According to HSE06 hybrid DFT, Ca2VO4Cl (Pbcm) has a computed band gap Eg of 4.9 eV. At the r2SCAN meta-GGA level, Y₆Ni₂Sb (Immm) shows a L* of 75, an a* of 3, a color parameter b* of 0.00 and a chroma in the CIE L*a*b* colour space of 3.